Computed values

1. C7H9NO2Se (P1): rVV10 unit cell volume (40 atoms) 392.4 Å³
2. MgRh2In (Fm-3m): GGA-PBEsol conventional cell volume 246.2 Å³, number of atoms in the cell 16
3. rock-salt GaP: PBEsol+D3 unit cell volume (Z = 4) 131.5 Å³
4. In4Sb4Se3S (Cm): HSE06+D3 volume of the conventional unit cell 798.9 Å³, number of atoms in the cell 24
5. Fe7Co8Al (Pm-3m): r²SCAN cell volume (16 atoms) 182.9 Å³
6. Au2Mn (C2/m): SevenNet-0 (machine-learned potential) cell volume (Z = 2) 102.5 Å³
7. Zr3Mn3BAs2 (P-62m): r²SCAN unit cell volume 141.0 Å³, number of formula units Z 1
8. K2VFCl4 (P4/mmm): SevenNet-0 (machine-learned potential) unit cell volume 221.1 Å³, number of atoms in the cell 8
9. TaNb4N5 (Cm): r²SCAN cell volume 217.0 Å³, number of atoms in the cell 20
10. purple plague (AuAl2) (Fm-3m): GGA-PBEsol volume of the unit cell (12 atoms) 216.1 Å³
11. Cu3AgIn4Te8 (R3m): PET-MAD-S 1.6 (machine-learned potential) volume of the conventional unit cell (hexagonal axes) 1488 Å³, number of formula units Z 3
12. Hf2TiCrN4 (Pmm2): GGA-PBEsol volume of the unit cell 82.41 Å³, number of atoms in the cell 8, volume per atom 10.30 Å³
13. BaAg2SnSe2S2 (C2): r2SCAN+rVV10 volume of the conventional unit cell (Z = 2) 420.2 Å³
14. Er2Mg2Ru (I4/mmm): r²SCAN unit-cell volume 230.6 Å³, number of formula units Z 2
15. Pt7Ag9Ga2 (P3m1): r²SCAN unit cell volume 302.6 Å³, number of formula units Z 1, volume per atom 16.81 Å³
16. K4NaLiB2P4 (Cm): LDA cell volume 573.1 Å³, number of formula units Z 2, volume per atom 23.88 Å³